First-principles data

According to r²SCAN+U, RbCdCrF₆ (Imma) has a me* of 1.20 m₀.

At the PBEsol level, the Pt_Ge defect in MnGaGe (P4/nmm) (1 in 8) shows a ΔE_sub of -0.60 eV.

According to HSE06, Rb₅NaO₂Te (P4/mmm) has a frequency of the lowest Γ-point optical mode (negative values denote imaginary frequencies) of 44.62 1/cm.

According to r2SCAN, the Sc₃Cu₄Ge₄(011) surface (Immm) has a workfunction of 4.17 eV.

At the r2SCAN level, Cr2Se3 (P-31c) (at 300 K) shows a cubic force at classical thermal amplitudes (% of harmonic) of 18 and a percentage of the inverse lifetime of heat-carrying phonons due to four-phonon collisions of 4.

At the r²SCAN+rVV10 level, C₁₂H₁₈N₄O (P1̄) shows an electron effective mass at 14° from the b axis of 2.0 m₀, a me* (17° from [001]) of 8.7 m₀ and a me* at 11° from the (100) plane normal of 12 m₀.

According to r2SCAN, TaW2 (Fmmm) has a cell volume per atom of 16.5 A^3/atom.

At the r²SCAN with HSE06 band edges level, Sr on Ag's site in rhombohedral AgBiSe2 (R-3m) (in the growth that favours it most) (remark: further charges may be stable) shows a defect formation energy with EF halfway between the VBM and CBM of 0.49 eV.

According to r²SCAN+rVV10, C₇H₅ClO₃ (P2₁/c) has a theoretical energy gap of 2.87 eV.

According to r2SCAN, RbMn₄S₈ (R3̄m) has a principal component of the electric field gradient at the rubidium site of -5.49 ×10²¹ V/m², an EFG asymmetry (Rb) of 0.00, a magnitude of the Rb quadrupole coupling constant of 17.7 MHz and a Rb NQR frequency ν_NQR (highest line) of 8.86 MHz.

According to r2SCAN, YMnNiGe₂ (I4̄m2) (remark: metallic, and in good metals electrons carry most of the heat) has a B/G ratio of 1.96, a P-wave velocity VP of 5.23 km s⁻¹, a transverse acoustic velocity of 2.88 km s⁻¹, an average elastic wave velocity vm of 3.21 km s⁻¹, a θ_Debye of 373 K and a κ_min of 0.93 W/m·K.

At the r²SCAN shifted to the HSE06 gap level, InOF (Fddd) shows a n(0) of 1.80, an electronic contribution to the dielectric constant of 3.25, a refractive index at 589 nm of 1.84, a long-wavelength Δn of 0.022, a double refraction for 589 nm light of 0.026 and an Abbe number of 29.

At the PET-OMAD-S (machine-learned potential) level, GaAl₂BSb₄ (Amm2) shows a frequency of the lowest Γ-point optical mode (negative values denote imaginary frequencies) of 36.01 1/cm, a directionally averaged lattice thermal conductivity κL at 300 K of 17.41 W/m·K and a mean κ_lat of the monoisotopic crystal at T = 300 K of 17.79 W/m·K.

At the HSE06 level, Al3NP2 (P3m1) shows a theoretical min. direct gap of 0.916 eV.

According to r²SCAN+rVV10, C₁₆H₁₃ClO₂ (P1) has an average Bader volume per C atom of 10.5 Å³, an average Bader volume per H atom of 6.0 Å³, an average Bader volume per O atom of 15.9 Å³ and an average Bader volume per Cl atom of 30.2 Å³.

At the r²SCAN+rVV10 level, Na₈HfSb₄ (Fd3̄m) shows a root-mean-square displacement of Na along one axis at 298 K of 0.172 Å, a root-mean-square displacement of Hf along one axis at 298 K of 0.107 Å and a root-mean-square displacement of Sb along one axis at 298 K of 0.124 Å.